Simulation summary

formula & space group & case & theory & remark & result \\
\hline
Tm$_{3}$S$_{4}$ & I4/mmm & - & r²SCAN+rVV10 & - & least plasma energy over polarisations 3.34 eV; ratio of the second-greatest to the greatest of the three principal plasma energies 1; share of sunlight that a flat surface absorbs 58 %; transmittance of daylight through a film 10 nm thick 88 %; plasmonic quality −ε1/ε2 at 1064 nm 5.35; reflectance at 1064 nm 83 % \\
rhombohedral GeTe(11$\bar{2}$0)/trigonal Se(10$\bar{1}$0) & - & - & r²SCAN+rVV10 & - & work of separation 0.289 J/m²; shortest distance across 3.07 Å; interface dipole -0.0316 eV \\
MgGaAlSe4 & I-4 & - & AFQMC on cohesion (against r²SCAN+rVV10) & - & correction by AFQMC to the cohesive energy -0.09 eV per atom \\
FeUGeN & P4/nmm & - & DFT-r2SCAN & - & volume 15.7 Å³/atom \\
Mg2Mo3O8 & P63mc & electrons & r²SCAN+U with spin–orbit coupling & The electrons are so heavy that they may hop rather than move in bands, which the calculation assumes & Seebeck coefficient at 600 K (doping 1e+18 per cm³) -828 μV/K; Seebeck coefficient at 600 K (doping 1e+19 per cm³) -629 μV/K; Seebeck coefficient at 600 K (doping 1e+20 per cm³) -430 μV/K; Seebeck coefficient at 600 K (doping 1e+21 per cm³) -229 μV/K \\
VNi$_{2}$ deposited on CdS(10$\bar{1}$0) & - & - & DFT-r2SCAN & - & interface energy 0.89 J/m² \\
Al$_{3}$Ru$_{4}$Ge & Pmmm & - & DFT-r2SCAN & - & volume 13.3 Å³/atom \\
SnAl$_{4}$Ru$_{5}$ & P4/mmm & - & DFT-r2SCAN & - & shear modulus 114 GPa; Young's modulus 292 GPa; Poisson ratio 0.28; density 8.76 g/cm³; hydrostatic bulk modulus 219 GPa; universal anisotropy index 0.06 \\
Ga$_{2}$MoNb$_{3}$C$_{2}$ & P3m1 & - & DFT-r2SCAN & - & colour CIELAB (L*) 75; colour CIELAB (a*) 0.00; colour CIELAB (b*) -2; colour CIELAB (C*) 2 \\
Mn$_{4}$W$_{3}$Ti & P$\bar{4}$m2 & double counting: fixed, bands: r2scan, kelvin: 600 & r²SCAN+DMFT at 600 K with a fixed double counting, paramagnetic & - & paramagnet's gap by DMFT 0.0 eV; paramagnet's largest lasting local moment along one axis by DMFT 1.41 μB \\
C$_{6}$H$_{9}$KO$_{8}$ & P2$_{1}$ & - & r²SCAN+rVV10 shifted to the HSE06 gap & - & refractive index at long wavelengths 1.59; electronic permittivity 2.53; refractive index at 589 nm 1.60; birefringence at long wavelengths 0.104; birefringence at 589 nm 0.110; Abbe number 69 \\
TaBa$_{2}$TlO$_{6}$ & Fm$\bar{3}$m & - & G0W0 from r²SCAN (with r²SCAN's spin-orbit coupling added) & - & calculated least direct gap by G0W0 with spin-orbit coupling 4.62 eV; calculated excess of the least direct gap over the band gap by G0W0 with spin-orbit coupling 0.26 eV \\